Q: What does r²SCAN give for CaLiSbO$_4$ (space group P2/c, No. 13)?
A: The total magnetic moment is 0.00 μB per formula unit.

Task: estimate the r²SCAN result for Pb$_2$Cu$_2$Sr (space group P4/nmm, No. 129).
Answer: net magnetic moment 0.00 μB/formula unit

Q: What does r2SCAN+rVV10 give for Ga2S3 (space group Imm2)?
A: The magnetic moment is 0.00 μB per formula unit.

Task: estimate the r²SCAN result for TcRb$_2$OF$_4$ (space group Cmcm, No. 63).
Answer: total spin moment 3.00 μB per formula unit